compound & symmetry & case & method & remark & result & experiment \\
\hline
brookite TiO$_{2}$ & - & [001], [100] shear strain component = +1.8% & r2SCAN meta-GGA & - & hole conductivity effective mass (directional harmonic mean) 1.509 m_0; strain energy E$_{s}$ 1.193 meV/atom; shear stress 1.987 GPa & unstrained TiO2 (anatase, I41/amd): hole mass = 0.8 m_e (298 K) \\
orthorhombic Sc$_{2}$S$_{2}$Se & Immm & - & r2SCAN meta-GGA & - & hole conductivity effective mass (directional harmonic mean) 0.353 m_0; G$_{Hill}$ 37.93 GPa; polycrystalline Young's modulus (Hill) 94.21 GPa; Hill-averaged Poisson ratio 0.242; longitudinal sound velocity v$_{l}$ (polycrystalline) 5.739 km/s & - \\
tetragonal Cs$_{2}$N$_{3}$I & P4/mbm & - & GGA-PBEsol & doubtful & hole conductivity effective mass (directional harmonic mean) 1.383 m_0 & - \\
monoclinic Zn$_{4}$MgSeTe$_{4}$ & Cm & - & GGA-PBEsol & - & hole conductivity effective mass (directional harmonic mean) 0.221 m_0 & - \\
monoclinic Bi$_{3}$Tl$_{3}$Te$_{5}$Se & Cm & - & DFT-LDA & - & hole conductivity effective mass (directional harmonic mean) 0.184 m_0 & - \\
orthorhombic Ca$_{2}$SrBaS$_{4}$ & Cmmm & - & HSE06 hybrid DFT & - & hole conductivity effective mass (directional harmonic mean) 0.526 m_0; energy of mixing ΔE$_{mix}$ (reference states: BaSr$_{3}$S$_{4}$ and BaCa$_{3}$S$_{4}$, both in space group Cmmm) 31.73 meV/atom & - \\
TlBr2I & P63/mmc & - & GGA-PBEsol & - & hole conductivity effective mass (directional harmonic mean) 1.704 m_0; elastic stiffness coefficient c$_{11}$ 10.19 GPa; elastic stiffness coefficient c$_{12}$ 9.26 GPa; elastic stiffness coefficient c$_{13}$ 13.47 GPa; elastic stiffness coefficient c$_{33}$ 26.52 GPa & - \\
monoclinic Sn$_{2}$BaTe$_{3}$ & C2/c & - & r2SCAN meta-GGA & doubtful & hole conductivity effective mass (directional harmonic mean) 0.306 m_0 & - \\
rhombohedral Au$_{3}$K$_{2}$CsAs$_{2}$ & R-3m & - & r2SCAN meta-GGA & - & hole conductivity effective mass (directional harmonic mean) 0.540 m_0 & - \\
Ga2AlP2N & I-4m2 & - & GGA-PBEsol & - & hole conductivity effective mass (directional harmonic mean) 0.259 m_0; G$_{Hill}$ 56.14 GPa; polycrystalline Young's modulus (Hill) 143.0 GPa; elastic stiffness coefficient c$_{11}$ 194.9 GPa; elastic stiffness coefficient c$_{12}$ 43.43 GPa & - \\
Pb5S3Te2 & C2/m & - & optB88-vdW & - & hole conductivity effective mass (directional harmonic mean) 0.175 m_0 & - \\
monoclinic ScIn$_{2}$Cu$_{3}$O$_{6}$ & C2/m & - & SG4 & doubtful & hole conductivity effective mass (directional harmonic mean) 2.780 m_0 & - \\
monoclinic AlGe$_{3}$C$_{3}$N & Pm & - & GGA-PBEsol & - & hole conductivity effective mass (directional harmonic mean) 0.469 m_0; G$_{Hill}$ 138.6 GPa; polycrystalline Young's modulus (Hill) 332.9 GPa; largest normal-mode wavenumber at the simulation cell's Brillouin-zone center 770.7 cm-1; Hill-averaged Poisson ratio 0.201; empirically estimated Vickers hardness 20.93 GPa & - \\
FrPtH & Cmcm & - & GGA-PBEsol & doubtful & hole conductivity effective mass (directional harmonic mean) 0.547 m_0 & - \\
monoclinic Sc$_{2}$Se$_{3}$ & C2/m & - & DFT-LDA & - & hole conductivity effective mass (directional harmonic mean) 0.577 m_0; G$_{Hill}$ 31.18 GPa; polycrystalline Young's modulus (Hill) 80.27 GPa; Hill-averaged Poisson ratio 0.287; longitudinal sound velocity v$_{l}$ (polycrystalline) 4.674 km/s & - \\
MgHg2ZnS4 & I-42m & - & r2SCAN meta-GGA & - & hole conductivity effective mass (directional harmonic mean) 0.339 m_0 & - \\
orthorhombic MgSr$_{2}$P$_{2}$ & Cmc2$_{1}$ & - & DFT-LDA & - & hole conductivity effective mass (directional harmonic mean) 0.511 m_0 & - \\
Ba2TiSnO6 & P4/mmm & +5.4% shear strain between [001] and [110] & r2SCAN meta-GGA & doubtful & hole conductivity effective mass (directional harmonic mean) 1.171 m_0 & - \\
triclinic As$_{2}$OS$_{2}$ & P1 & 2D form, 2L & r2SCAN+D3(BJ) & - & hole conductivity effective mass (directional harmonic mean) 1.857 m_0 & - \\
monoclinic Pt$_{4}$K$_{2}$SeS$_{5}$ & Cm & - & GGA-PBEsol & doubtful: two programs disagree under PBEsol & hole conductivity effective mass (directional harmonic mean) 1.531 m_0 & - \\
trigonal Hf$_{2}$CN$_{4}$ & P-3m1 & - & GGA-PBEsol & - & hole conductivity effective mass (directional harmonic mean) 1.280 m_0; G$_{Hill}$ 32.61 GPa; polycrystalline Young's modulus (Hill) 92.16 GPa; elastic stiffness coefficient c$_{11}$ 232.8 GPa; elastic stiffness coefficient c$_{12}$ 163.7 GPa & - \\
GaBr2I & P63/mmc & - & GGA-PBEsol & doubtful: it relaxed to a cell whose proportions differ from the given one's by over 8% & hole conductivity effective mass (directional harmonic mean) 1.022 m_0; elastic stiffness coefficient c$_{11}$ 10.38 GPa; elastic stiffness coefficient c$_{12}$ 7.93 GPa; elastic stiffness coefficient c$_{13}$ 19.72 GPa; elastic stiffness coefficient c$_{33}$ 54.49 GPa & - \\
cubic LiNa$_{3}$Br$_{4}$ & Pm-3m & - & GGA-PBEsol & - & hole conductivity effective mass (directional harmonic mean) 0.925 m_0; G$_{Hill}$ 13.22 GPa; polycrystalline Young's modulus (Hill) 33.27 GPa; largest normal-mode wavenumber at the simulation cell's Brillouin-zone center 176.1 cm-1; Hill-averaged Poisson ratio 0.259; longitudinal sound velocity v$_{l}$ (polycrystalline) 3.496 km/s & - \\
tetragonal BiCa$_{2}$Ba$_{2}$Te$_{2}$Br & I4/mmm & - & GGA-PBEsol & - & hole conductivity effective mass (directional harmonic mean) 0.254 m_0; G$_{Hill}$ 17.63 GPa; polycrystalline Young's modulus (Hill) 44.09 GPa; elastic stiffness coefficient c$_{11}$ 78.89 GPa; elastic stiffness coefficient c$_{12}$ 9.80 GPa; elastic stiffness coefficient c$_{13}$ 8.29 GPa & - \\